First-principles data

When ordered Ga0.5Al0.5Sb in P-4m2, No. 115 is calculated with r²SCAN, the band gap's slope at 300 K is -0.29 meV/K, the band gap's zero point shift is -39 meV, the band gap's shift at 300 K is -101 meV, the band gap's change from 0 to 300 K is -62 meV and the mean electronic permittivity is 12.40.

When Ga2TeS2 in I41md is calculated with r²SCAN, the band gap's slope at 300 K (by thermal expansion) is 0.01 meV/K, the band gap's zero point shift (by thermal expansion) is 4 meV and the band gap's shift at 300 K (by thermal expansion) is 10 meV.

When trigonal FOY is calculated with r²SCAN, the band gap's slope at 300 K (by thermal expansion) is -0.06 meV/K, the band gap's zero point shift (by thermal expansion) is -15 meV and the band gap's shift at 300 K (by thermal expansion) is -24 meV.

We ran r²SCAN on Li2HfF6 in P-31m and found that its band gap's slope at 300 K is -2.17 meV/K, its band gap's zero point shift is -1407 meV, its band gap's shift at 300 K is -1737 meV, its band gap's change from 0 to 300 K is -330 meV and its mean electronic permittivity is 2.20.

When BaGe7P12 in R-3, No. 148 is calculated with r²SCAN, the band gap's slope at 300 K (by vibrations at a fixed lattice) is -0.44 meV/K, the band gap's zero point shift (by vibrations at a fixed lattice) is -86 meV and the band gap's shift at 300 K (by vibrations at a fixed lattice) is -173 meV.

We ran r²SCAN on luzonite-type In0.25Ga0.75P and found that its band gap's slope at 300 K (by vibrations at a fixed lattice) is -0.30 meV/K, its band gap's zero point shift (by vibrations at a fixed lattice) is -59 meV and its band gap's shift at 300 K (by vibrations at a fixed lattice) is -120 meV.

We ran r²SCAN on O4RhScZn in Imma, No. 74 and found that its band gap's slope at 300 K is -0.40 meV/K, its band gap's zero point shift is -290 meV, its band gap's shift at 300 K is -344 meV, its band gap's change from 0 to 300 K is -54 meV and its mean electronic permittivity is 5.40.